First-principles data

According to PBE0-1/3, Cd9SnSe8 [Cm] (small pair separation) has a calculated widest band gap in the vicinity of the Fermi level of 1.453 eV and a calculated HOMO-LUMO energy gap ΔEHL of 1.453 eV.
At the r2SCAN level, Li2AgNpS4 [P2/m] shows an Ag atomic magnetic moment μ(Ag) of -0.14 μB and a Np atomic magnetic moment μ(Np) of 2.63 μB.
At the r2SCAN level, Y2Cu2O2SeS [P4mm] (remark: signs depend on the cell's orientation) shows an e15 of 0.38 C m⁻², an e31 of 0.13 C m⁻² and an e33 of 0.21 C m⁻².
According to r2SCAN with spin–orbit coupling, electrons in Nb2FePdSn2 [I-42d] (remark: The undoped crystal's own electrons and holes change the coefficient by 10 μV/K or more up to 10¹⁸ per cm³ at 600 K and up to 10¹⁹ at 900 K, and the second set's often at heavier doping and lower temperature too. Those values hang on the gap, and on giving electrons and holes the same relaxation time. HSE06 gives these bands a gap of 0.81 eV) has a peak relaxation-time-normalized power factor at 300 K of 13 ×10¹⁰ W/(m K² s), a peak relaxation-time-normalized power factor at 600 K of 35 ×10¹⁰ W/(m K² s) and a peak relaxation-time-normalized power factor at 900 K of 52 ×10¹⁰ W/(m K² s).